| Crystal | Symmetry | Theory | Computed band-gap energy [eV] |
|---|---|---|---|
| CaHgPb | P63mc | hybrid DFT (HSE06) | 0.00 |